DFT results

Q: What does r²SCAN give for CsPu(PO4)2 (space group P-3)?
A: The energy above the ground-state hull is 38 meV per atom, the cohesion energy is 5.40 eV per atom, the ρ is 4.50 g/cm³ and the formation energy per atom including spin-orbit coupling is -2.642 eV per atom.

Q: What does r²SCAN+rVV10 give for Sb₃TeI₄Cl₃ (space group #156)?
A: The energy above the ground-state hull is 52 meV per atom, the cohesion energy is 2.43 eV per atom, the ρ is 4.53 g/cm³ and the formation energy per atom including spin-orbit coupling is -0.540 eV per atom.